First-principles data

crystal	space group	method	heat of formation [eV atom⁻¹]
trigonal Rb3CaHg2Cl9	#164	r²SCAN+rVV10	-1.8